Ga4Zn3IrSr2 in P-4m2
functional: r2SCAN meta-GGA
unit cell volume (10 atoms): 197.8 Å³

α-yttrium trialuminide
functional: vdW-DF3-opt2
volume of the conventional unit cell (8 atoms): 155.8 Å³
volume per atom: 19.48 Å³

vacancy-ordered double perovskite potassium hexaiodoplatinate in Fm-3m
functional: DFT (PBE)
unit-cell volume (Z = 4): 1484 Å³

Al4ScSb2P3 in P1
functional: r2SCAN meta-GGA
unit cell volume: 247.0 Å³
number of atoms in the cell: 10
volume per atom: 24.70 Å³

defect chalcopyrite Al2CdTe4
functional: r2SCAN+rVV10
unit-cell volume (14 atoms): 451.8 Å³

Bi23TcTe24Se24 in Cm
functional: r2SCAN meta-GGA
unit cell volume: 4899 Å³
number of atoms in the cell: 144

MnCo5Al4 in R-3m
functional: r2SCAN meta-GGA
conventional cell volume (hexagonal axes): 341.1 Å³
number of formula units Z: 3

antimony pentoxide in C2/c
functional: vdW-DF-cx
conventional cell volume: 327.3 Å³
number of atoms in the cell: 28
volume per atom: 11.69 Å³

Cs3NaTe4 in Immm
functional: r2SCAN+D3(BJ)
conventional cell volume: 775.4 Å³
number of formula units Z: 2

CaCd2ZnTe4 in R3m
functional: SCAN+rVV10
unit cell volume (hexagonal axes, 24 atoms): 835.6 Å³

Al2W3Ti2Ta in C2
functional: DFT (PBEsol)
unit cell volume (16 atoms): 251.4 Å³
volume per atom: 15.71 Å³

Hf2Ti2N3 in C2/m
functional: DFT (PBEsol)
unit-cell volume (14 atoms): 165.5 Å³

ThCr2Si2-type KNi2Se2 in I4/mmm
functional: SevenNet-l3i5 (machine-learned potential)
unit cell volume (10 atoms): 204.3 Å³

WNbSrO6 in P212121
functional: r2SCAN meta-GGA
unit cell volume: 472.3 Å³
number of formula units Z: 4

Rh2Cs2Se3S in Cm
functional: MACE-MPA-0 (machine-learned potential)
cell volume V: 405.9 Å³
number of formula units Z: 2

Pt2Ge in P63/mmc
functional: SevenNet-l3i5 (machine-learned potential)
remark: doubtful: it relaxed to a cell whose proportions differ from the given one's by over 8%
conventional cell volume (6 atoms): 94.78 Å³

zinc blende cadmium sulfide
functional: MS2
volume of the conventional unit cell: 202.5 Å³
number of formula units Z: 4

Bi2In3 in P-3m1
functional: r2SCAN+SOC
unit cell volume (5 atoms): 166.0 Å³

elpasolite cesium sodium indium chloride
functional: DFT (PBEsol)
volume of the conventional unit cell: 1157 Å³
number of formula units Z: 4

Ga3AlHgSb4Te in Pm
functional: DFT (PBEsol)
cell volume: 597.3 Å³
number of atoms in the cell: 20

MnTaZr in Imma
functional: PET-OMAD-S (machine-learned potential)
volume of the conventional unit cell: 200.3 Å³
number of atoms in the cell: 12

Al4Be in I4/m
functional: r2SCAN meta-GGA
cell volume V: 146.0 Å³
number of formula units Z: 2
volume per atom: 14.60 Å³

Hf6PtC4 in C2/m
functional: r2SCAN meta-GGA
unit cell volume: 331.8 Å³
number of formula units Z: 2
volume per atom: 15.08 Å³

Ruddlesden-Popper ZrBa2O4 in I4/mmm
functional: r2SCAN meta-GGA
unit cell volume: 237.3 Å³
number of formula units Z: 2
volume per atom: 16.95 Å³

Sn2As3P in Imm2
functional: HSE06 hybrid DFT
unit cell volume (24 atoms): 666.7 Å³
volume per atom: 27.78 Å³

CoLiK2F6 in Fm-3m
functional: r2SCAN+rVV10
unit cell volume (40 atoms): 470.0 Å³

K3NaH4 in Pmmm
functional: PET-OMat-S (machine-learned potential)
volume of the unit cell (8 atoms): 167.1 Å³
volume per atom: 20.89 Å³

NiK3CsO4 in Cm
functional: DFT (PBEsol)
volume of the unit cell (Z = 2): 340.6 Å³

InRb2CsBr3Cl in Pm
functional: DFT-LDA
unit cell volume (8 atoms): 286.9 Å³

NbHf3CN3 in Immm
functional: DFT (PBEsol)
conventional cell volume (Z = 2): 181.8 Å³
volume per atom: 11.37 Å³

Mo3AlGa3Mn2BeMgO16 in P3m1
functional: HSE06 hybrid DFT
cell volume (Z = 1): 282.4 Å³

SrAg2PbCl6 in R-3
functional: r2SCAN+rVV10
unit cell volume (hexagonal axes): 852.5 Å³
number of atoms in the cell: 30
volume per atom: 28.42 Å³